DFT results

When Na5Li3Ti2S8 (space group C2/c, No. 15) is calculated with r2SCANh, the volume of the conventional unit cell is 1487 Å³ and the number of formula units Z is 4.
We ran r2SCAN+rVV10 on bismuth diselenide (space group C2/m, No. 12) and found that its unit cell volume (12 atoms) is 362.3 Å³ and its volume per atom is 30.19 Å³.
When Cu2CdSiSSe3 (space group Cm, No. 8) is calculated with DFT-LDA, the unit cell volume (16 atoms) is 330.6 Å³.
When Cu2FeAlO4 (space group P-3m1, No. 164) is calculated with r2SCAN+U, the unit cell volume (Z = 1) is 85.28 Å³.
We ran HSE on Hg2SiTe4 (space group I-42m, No. 121) and found that its unit cell volume (Z = 2) is 485.2 Å³.
When LaCu3P2 (space group P-3m1, No. 164) is calculated with PET-OMat-S (machine-learned potential), the cell volume is 96.44 Å³, the number of formula units Z is 1 and the volume per atom is 16.07 Å³.
When SbNSe (space group P2_1/c, No. 14) is calculated with r2SCAN+rVV10, the unit cell volume is 398.0 Å³ and the number of atoms in the cell is 12.
When HfPd2Ag (space group P4/mmm, No. 123) is calculated with r²SCAN, the unit cell volume is 67.44 Å³, the number of formula units Z is 1 and the volume per atom is 16.86 Å³.